DFT results

crystal, symmetry, method, remark, result, lab value
ZnCaOSe, "P63mc, no. 186", r²SCAN, -, electronic permittivity 4.89; ionic permittivity 6.17; refractive index 2.21; birefringence 0.198; reflectance below the gap 0.142; electronic polarisability 10.1 Å³ per formula unit, -
HfYF7, "P21, no. 4", r²SCAN, -, electronic permittivity 2.19; ionic permittivity 5.24; refractive index 1.48; birefringence 0.011; reflectance below the gap 0.038; electronic polarisability 9.39 Å³ per formula unit, -
Ag2VO6As, "P-1, no. 2", HSE06, -, electronic permittivity 4.17; refractive index 2.04; birefringence 0.151; reflectance below the gap 0.118; electronic polarisability 16.0 Å³ per formula unit, -
SrZn2O3, Immm, r²SCAN, -, "electronic permittivity 4.14; lowest optical vibration at Γ 96 cm⁻¹; highest vibration at Γ, with the longitudinal shift 647 cm⁻¹; mean frequency of the polar vibrations 165 cm⁻¹; least principal static permittivity 13.13", -
NO3Br, "P212121, no. 19", HSE06, -, electronic permittivity 3.27; refractive index 1.81; birefringence 0.753; reflectance below the gap 0.083; electronic polarisability 7.84 Å³ per formula unit, -
CaSr2S3, "Immm, no. 71", r²SCAN and r²SCAN+rVV10, -, electronic permittivity 4.40; ionic permittivity 6.38; refractive index 2.10; birefringence 0.002; reflectance below the gap 0.126; electronic polarisability 19.6 Å³ per formula unit, -
OII-HfO2, -, r²SCAN, -, electronic permittivity 5.32; ionic permittivity 21.0; refractive index 2.31; birefringence 0.029; reflectance below the gap 0.156; electronic polarisability 4.19 Å³ per formula unit, "HfO2 (phase not stated): electronic permittivity 4 (refractive index squared), refractive index 2.122 (at 589 nm)"
Sr3B2N4, "Pm-3m, no. 221", HSE06, -, electronic permittivity 3.75; refractive index 1.94; birefringence 0.000; reflectance below the gap 0.102; electronic polarisability 16.9 Å³ per formula unit, -
Bi2ErO4I, "P4/mmm, no. 123", HSE06, -, electronic permittivity 5.67; refractive index 2.38; birefringence 0.172; reflectance below the gap 0.167; electronic polarisability 21.2 Å³ per formula unit, -
SmSI-type HfNCl, -, HSE06, -, electronic permittivity 4.64; refractive index 2.15; birefringence 0.299; reflectance below the gap 0.134; electronic polarisability 6.64 Å³ per formula unit, -
FeRbS2, "Immm, no. 71", r²SCAN+rVV10 and HSE06, has imaginary modes, electronic permittivity 4.53; ionic permittivity 3.43; refractive index 2.13; birefringence 0.523; reflectance below the gap 0.130; electronic polarisability 13.4 Å³ per formula unit, -
Na2UTeO7, Ama2, r²SCAN, -, electronic permittivity 3.73; ionic permittivity 9.11; refractive index 1.93; birefringence 0.114; reflectance below the gap 0.101; electronic polarisability 16.8 Å³ per formula unit, -
VAlMgO4, "Imma, no. 74", HSE06, -, electronic permittivity 3.58; refractive index 1.89; birefringence 0.083; reflectance below the gap 0.095; electronic polarisability 7.64 Å³ per formula unit, -
Mo3InLiO8, "P3m1, no. 156", HSE06, -, electronic permittivity 5.80; refractive index 2.41; birefringence 0.564; reflectance below the gap 0.171; electronic polarisability 21.1 Å³ per formula unit, -
Cu3K3As2, "R-3m, no. 166", HSE06, -, electronic permittivity 6.21; refractive index 2.49; birefringence 0.258; reflectance below the gap 0.183; electronic polarisability 29.6 Å³ per formula unit, -
ZrRhBi, F-43m, r²SCAN, -, electronic permittivity 17.3; ionic permittivity 6.85; refractive index 4.16; birefringence 0.000; reflectance below the gap 0.375; electronic polarisability 13.2 Å³ per formula unit, -